Computed values

[r2SCAN] CuGa5S8 [P-42m]: entropy of lattice vibrations at 50 K = 38 J/(mol K), entropy of lattice vibrations at 100 K = 122 J/(mol K), entropy of lattice vibrations at 200 K = 277 J/(mol K), entropy of lattice vibrations at 298 K = 395 J/(mol K), entropy of lattice vibrations at 600 K = 624 J/(mol K), entropy of lattice vibrations at 1000 K = 799 J/(mol K)
[r2SCAN] trigonal ordered Na0.5Li0.5NbO2 [#164]: entropy of lattice vibrations at 50 K = 1.2 J/(mol K), entropy of lattice vibrations at 100 K = 8.8 J/(mol K), entropy of lattice vibrations at 200 K = 34.8 J/(mol K), entropy of lattice vibrations at 298 K = 61.6 J/(mol K), entropy of lattice vibrations at 600 K = 121.2 J/(mol K), entropy of lattice vibrations at 1000 K = 170.0 J/(mol K)
[r²SCAN+rVV10] orthorhombic potassium triiodomercurate (KHgI3) [#33]: entropy of lattice vibrations at 50 K = 88.0 J/(mol K), entropy of lattice vibrations at 100 K = 157.5 J/(mol K), entropy of lattice vibrations at 200 K = 239.0 J/(mol K), entropy of lattice vibrations at 298 K = 287.5 J/(mol K), entropy of lattice vibrations at 600 K = 374.5 J/(mol K), entropy of lattice vibrations at 1000 K = 438.0 J/(mol K)
[r²SCAN+rVV10] orthorhombic Cu3NbTe2Se2 [#35]: entropy of lattice vibrations at 50 K = 40.0 J/(mol K), entropy of lattice vibrations at 100 K = 112.0 J/(mol K), entropy of lattice vibrations at 200 K = 223.2 J/(mol K), entropy of lattice vibrations at 298 K = 296.8 J/(mol K), entropy of lattice vibrations at 600 K = 432.0 J/(mol K), entropy of lattice vibrations at 1000 K = 533.6 J/(mol K)
[r²SCAN+U] BiCrSbO6 [P42nm]: entropy of lattice vibrations at 50 K = 10.8 J/(mol K), entropy of lattice vibrations at 100 K = 41.4 J/(mol K), entropy of lattice vibrations at 200 K = 112.5 J/(mol K), entropy of lattice vibrations at 298 K = 174.6 J/(mol K), entropy of lattice vibrations at 600 K = 310.5 J/(mol K), entropy of lattice vibrations at 1000 K = 420.3 J/(mol K)
[r2SCAN] monoclinic ordered In0.75Al0.25N [#8]: entropy of lattice vibrations at 50 K = 3.0 J/(mol K), entropy of lattice vibrations at 100 K = 10.6 J/(mol K), entropy of lattice vibrations at 200 K = 25.6 J/(mol K), entropy of lattice vibrations at 298 K = 38.8 J/(mol K), entropy of lattice vibrations at 600 K = 68.2 J/(mol K), entropy of lattice vibrations at 1000 K = 92.4 J/(mol K)
[r2SCAN] YAgW2O8 [C2/m]: entropy of lattice vibrations at 50 K = 30 J/(mol K), entropy of lattice vibrations at 100 K = 84 J/(mol K), entropy of lattice vibrations at 200 K = 186 J/(mol K), entropy of lattice vibrations at 298 K = 269 J/(mol K), entropy of lattice vibrations at 600 K = 445 J/(mol K), entropy of lattice vibrations at 1000 K = 590 J/(mol K)
[r2SCAN] stannite-type copper zinc germanium sulfide (Cu2ZnGeS4): entropy of lattice vibrations at 50 K = 25.6 J/(mol K), entropy of lattice vibrations at 100 K = 77.6 J/(mol K), entropy of lattice vibrations at 200 K = 169.6 J/(mol K), entropy of lattice vibrations at 298 K = 238.4 J/(mol K), entropy of lattice vibrations at 600 K = 369.6 J/(mol K), entropy of lattice vibrations at 1000 K = 470.4 J/(mol K)
[r2SCAN] perovskite rubidium calcium hydride (RbCaH3): entropy of lattice vibrations at 50 K = 16.0 J/(mol K), entropy of lattice vibrations at 100 K = 39.5 J/(mol K), entropy of lattice vibrations at 200 K = 78.0 J/(mol K), entropy of lattice vibrations at 298 K = 108.0 J/(mol K), entropy of lattice vibrations at 600 K = 175.0 J/(mol K), entropy of lattice vibrations at 1000 K = 232.5 J/(mol K)
[r²SCAN+U] orthorhombic MgCrBO4 [#62]: entropy of lattice vibrations at 50 K = 1.4 J/(mol K), entropy of lattice vibrations at 100 K = 9.8 J/(mol K), entropy of lattice vibrations at 200 K = 42.0 J/(mol K), entropy of lattice vibrations at 298 K = 78.4 J/(mol K), entropy of lattice vibrations at 600 K = 170.8 J/(mol K), entropy of lattice vibrations at 1000 K = 252.0 J/(mol K)
[r²SCAN+rVV10] 3R-niobium disulfide (NbS2) [#160]: entropy of lattice vibrations at 50 K = 4.8 J/(mol K), entropy of lattice vibrations at 100 K = 17.7 J/(mol K), entropy of lattice vibrations at 200 K = 48.3 J/(mol K), entropy of lattice vibrations at 298 K = 72.9 J/(mol K), entropy of lattice vibrations at 600 K = 121.5 J/(mol K), entropy of lattice vibrations at 1000 K = 159.0 J/(mol K) [experimental value: NbS2 (phase not stated): standard entropy 71 J/(mol K) (298.15 K)]
[r2SCAN] monoclinic magnesium aluminum oxide Mg3Al14O24 [#8]: entropy of lattice vibrations at 50 K = 8 J/(mol K), entropy of lattice vibrations at 100 K = 49 J/(mol K), entropy of lattice vibrations at 200 K = 242 J/(mol K), entropy of lattice vibrations at 298 K = 463 J/(mol K), entropy of lattice vibrations at 600 K = 1021 J/(mol K), entropy of lattice vibrations at 1000 K = 1505 J/(mol K)
[r2SCAN] rhombohedral strontium titanium oxide Sr2Ti7O16 [#148]: entropy of lattice vibrations at 50 K = 18 J/(mol K), entropy of lattice vibrations at 100 K = 82 J/(mol K), entropy of lattice vibrations at 200 K = 260 J/(mol K), entropy of lattice vibrations at 298 K = 425 J/(mol K), entropy of lattice vibrations at 600 K = 795 J/(mol K), entropy of lattice vibrations at 1000 K = 1098 J/(mol K)
[r2SCAN] trigonal ordered Ba0.5Ca0.5AgP [#164]: entropy of lattice vibrations at 50 K = 16.2 J/(mol K), entropy of lattice vibrations at 100 K = 45.0 J/(mol K), entropy of lattice vibrations at 200 K = 87.3 J/(mol K), entropy of lattice vibrations at 298 K = 114.9 J/(mol K), entropy of lattice vibrations at 600 K = 165.9 J/(mol K), entropy of lattice vibrations at 1000 K = 203.7 J/(mol K)
[r²SCAN+U] LaCu3Fe4O12 [Im-3]: entropy of lattice vibrations at 50 K = 12 J/(mol K), entropy of lattice vibrations at 100 K = 66 J/(mol K), entropy of lattice vibrations at 200 K = 214 J/(mol K), entropy of lattice vibrations at 298 K = 350 J/(mol K), entropy of lattice vibrations at 600 K = 652 J/(mol K), entropy of lattice vibrations at 1000 K = 894 J/(mol K)
[r2SCAN] cubic perovskite lithium barium fluoride (LiBaF3): entropy of lattice vibrations at 50 K = 9.5 J/(mol K), entropy of lattice vibrations at 100 K = 35.5 J/(mol K), entropy of lattice vibrations at 200 K = 88.5 J/(mol K), entropy of lattice vibrations at 298 K = 129.5 J/(mol K), entropy of lattice vibrations at 600 K = 210.5 J/(mol K), entropy of lattice vibrations at 1000 K = 273.0 J/(mol K)
[r²SCAN+rVV10] tetragonal barium bismuth oxide Ba5Bi2O2 [#123]: entropy of lattice vibrations at 50 K = 92.7 J/(mol K), entropy of lattice vibrations at 100 K = 198.9 J/(mol K), entropy of lattice vibrations at 200 K = 334.8 J/(mol K), entropy of lattice vibrations at 298 K = 419.4 J/(mol K), entropy of lattice vibrations at 600 K = 573.3 J/(mol K), entropy of lattice vibrations at 1000 K = 687.6 J/(mol K)
[r2SCAN] Sr2Sn [Pnma]: entropy of lattice vibrations at 50 K = 27.3 J/(mol K), entropy of lattice vibrations at 100 K = 65.7 J/(mol K), entropy of lattice vibrations at 200 K = 113.4 J/(mol K), entropy of lattice vibrations at 298 K = 142.5 J/(mol K), entropy of lattice vibrations at 600 K = 194.4 J/(mol K), entropy of lattice vibrations at 1000 K = 232.5 J/(mol K)
[r2SCAN] rhombohedral barium zinc platinum oxide Ba3ZnPtO6 [#167]: entropy of lattice vibrations at 50 K = 30 J/(mol K), entropy of lattice vibrations at 100 K = 95 J/(mol K), entropy of lattice vibrations at 200 K = 209 J/(mol K), entropy of lattice vibrations at 298 K = 296 J/(mol K), entropy of lattice vibrations at 600 K = 471 J/(mol K), entropy of lattice vibrations at 1000 K = 607 J/(mol K)
[r2SCAN] rhombohedral lithium hexafluorobismuthate (LiBiF6) [#148]: entropy of lattice vibrations at 50 K = 22.4 J/(mol K), entropy of lattice vibrations at 100 K = 65.6 J/(mol K), entropy of lattice vibrations at 200 K = 145.6 J/(mol K), entropy of lattice vibrations at 298 K = 208.0 J/(mol K), entropy of lattice vibrations at 600 K = 334.4 J/(mol K), entropy of lattice vibrations at 1000 K = 432.8 J/(mol K)
[r2SCAN] monoclinic samarium copper sulfide SmCuS2 [#14]: entropy of lattice vibrations at 50 K = 15.2 J/(mol K), entropy of lattice vibrations at 100 K = 45.6 J/(mol K), entropy of lattice vibrations at 200 K = 97.2 J/(mol K), entropy of lattice vibrations at 298 K = 132.8 J/(mol K), entropy of lattice vibrations at 600 K = 200.0 J/(mol K), entropy of lattice vibrations at 1000 K = 250.4 J/(mol K)
[r2SCAN] Zr2FeNiSb2 [R3m]: entropy of lattice vibrations at 50 K = 12.0 J/(mol K), entropy of lattice vibrations at 100 K = 52.2 J/(mol K), entropy of lattice vibrations at 200 K = 129.0 J/(mol K), entropy of lattice vibrations at 298 K = 183.0 J/(mol K), entropy of lattice vibrations at 600 K = 283.8 J/(mol K), entropy of lattice vibrations at 1000 K = 359.4 J/(mol K)
[r2SCAN] monoclinic chromium(III) sulfide (Cr2S3) [#11]: entropy of lattice vibrations at 50 K = 5.5 J/(mol K), entropy of lattice vibrations at 100 K = 26.0 J/(mol K), entropy of lattice vibrations at 200 K = 76.5 J/(mol K), entropy of lattice vibrations at 298 K = 117.5 J/(mol K), entropy of lattice vibrations at 600 K = 198.5 J/(mol K), entropy of lattice vibrations at 1000 K = 261.0 J/(mol K)
[r2SCAN] trigonal AgRuTeO6 [#163]: entropy of lattice vibrations at 50 K = 18.0 J/(mol K), entropy of lattice vibrations at 100 K = 54.0 J/(mol K), entropy of lattice vibrations at 200 K = 124.2 J/(mol K), entropy of lattice vibrations at 298 K = 184.5 J/(mol K), entropy of lattice vibrations at 600 K = 318.6 J/(mol K), entropy of lattice vibrations at 1000 K = 427.5 J/(mol K)
[r2SCAN] Sr3CuIrO6 [C2/c]: entropy of lattice vibrations at 50 K = 18 J/(mol K), entropy of lattice vibrations at 100 K = 69 J/(mol K), entropy of lattice vibrations at 200 K = 175 J/(mol K), entropy of lattice vibrations at 298 K = 258 J/(mol K), entropy of lattice vibrations at 600 K = 431 J/(mol K), entropy of lattice vibrations at 1000 K = 566 J/(mol K)
[r²SCAN+U] CoMnP2O7 [P1]: entropy of lattice vibrations at 100 K = 47 J/(mol K), entropy of lattice vibrations at 200 K = 123 J/(mol K), entropy of lattice vibrations at 298 K = 188 J/(mol K), entropy of lattice vibrations at 600 K = 337 J/(mol K), entropy of lattice vibrations at 1000 K = 464 J/(mol K)
[r2SCAN] tetragonal lanthanum yttrium vanadium oxide LaYV2O8 [#119]: entropy of lattice vibrations at 50 K = 16 J/(mol K), entropy of lattice vibrations at 100 K = 64 J/(mol K), entropy of lattice vibrations at 200 K = 163 J/(mol K), entropy of lattice vibrations at 298 K = 245 J/(mol K), entropy of lattice vibrations at 600 K = 421 J/(mol K), entropy of lattice vibrations at 1000 K = 565 J/(mol K)
[r2SCAN] monoclinic Ag3GeSe2S2 [#5]: entropy of lattice vibrations at 50 K = 68.8 J/(mol K), entropy of lattice vibrations at 100 K = 145.6 J/(mol K), entropy of lattice vibrations at 200 K = 255.2 J/(mol K), entropy of lattice vibrations at 298 K = 328.8 J/(mol K), entropy of lattice vibrations at 600 K = 464.0 J/(mol K), entropy of lattice vibrations at 1000 K = 564.8 J/(mol K)
[r²SCAN+rVV10] tetragonal barium tetrafluorostannate (BaSnF4) [#129]: entropy of lattice vibrations at 50 K = 24.6 J/(mol K), entropy of lattice vibrations at 100 K = 68.4 J/(mol K), entropy of lattice vibrations at 200 K = 141.6 J/(mol K), entropy of lattice vibrations at 298 K = 193.8 J/(mol K), entropy of lattice vibrations at 600 K = 293.4 J/(mol K), entropy of lattice vibrations at 1000 K = 369.0 J/(mol K)
[r²SCAN+rVV10] stannite-type Cu2ZnSiTe4: entropy of lattice vibrations at 50 K = 47.2 J/(mol K), entropy of lattice vibrations at 100 K = 122.4 J/(mol K), entropy of lattice vibrations at 200 K = 233.6 J/(mol K), entropy of lattice vibrations at 298 K = 306.4 J/(mol K), entropy of lattice vibrations at 600 K = 442.4 J/(mol K), entropy of lattice vibrations at 1000 K = 543.2 J/(mol K)
[r2SCAN] RuOF [P42/m]: entropy of lattice vibrations at 50 K = 2.4 J/(mol K), entropy of lattice vibrations at 100 K = 11.7 J/(mol K), entropy of lattice vibrations at 200 K = 35.1 J/(mol K), entropy of lattice vibrations at 298 K = 55.8 J/(mol K), entropy of lattice vibrations at 600 K = 100.8 J/(mol K), entropy of lattice vibrations at 1000 K = 137.1 J/(mol K)
[r2SCAN] monoclinic RbLi2Ga2(BO3)3 [#13]: entropy of lattice vibrations at 50 K = 29 J/(mol K), entropy of lattice vibrations at 100 K = 85 J/(mol K), entropy of lattice vibrations at 200 K = 196 J/(mol K), entropy of lattice vibrations at 298 K = 291 J/(mol K), entropy of lattice vibrations at 600 K = 513 J/(mol K), entropy of lattice vibrations at 1000 K = 707 J/(mol K)